{"compound": "Cs₂NaNiPd₂RhTe₆", "space_group": "C2/m", "system": "(001) face, no spin", "method": "r2SCAN+rVV10", "surface energy [J m⁻²]": 0.3}
{"compound": "Ge₁₆Mo₇Ta", "space_group": "I4/mmm", "system": "(101) face", "method": "r2SCAN meta-GGA", "surface energy [J m⁻²]": 1.6}
{"compound": "Ta2NbS6", "space_group": "P-31m", "system": "(0001) surface", "method": "r2SCAN+D4", "surface energy [J m⁻²]": 0.2}
{"compound": "H₃MgNi₂", "space_group": "Cmce", "system": "(110) face, 6.0 Å film", "method": "PET-OMat-S (machine-learned potential)", "surface energy [J m⁻²]": 0.9}
{"compound": "Rh₆Ti₅V", "space_group": "Immm", "system": "(001) face, 6.0 Å film", "method": "r2SCAN meta-GGA", "surface energy [J m⁻²]": 2.3}
{"compound": "GaVO4", "space_group": "P-1", "system": "(010) surface", "method": "r2SCAN meta-GGA", "surface energy [J m⁻²]": 0.7}
{"compound": "GaNi", "space_group": "P2₁3", "system": "(110) face, no spin", "method": "DFT (PBEsol)", "surface energy [J m⁻²]": 1.8}
{"compound": "Re₅W₃Zr₄", "space_group": "R3̄m", "system": "(011̄2) face", "method": "DFT (PBEsol)", "surface energy [J m⁻²]": 3.1}
{"compound": "AgLiMgSi", "space_group": "F4̄3m", "system": "(111) face", "method": "r2SCAN+rVV10", "surface energy [J m⁻²]": 0.7}
{"compound": "GaSb₂Ti₅", "space_group": "I4/mcm", "system": "(101) face, 4.6 Å film", "method": "PET-OMat-S (machine-learned potential)", "surface energy [J m⁻²]": 1.3}
{"compound": "ordered Ga₀.₄Al₀.₆P", "space_group": "C2", "system": "(100) face, 17.3 Å film", "method": "r2SCAN meta-GGA", "surface energy [J m⁻²]": 1.7}
{"compound": "CoNi", "space_group": "Fd3̄m", "system": "(111) face", "method": "r2SCAN meta-GGA", "surface energy [J m⁻²]": 2.2}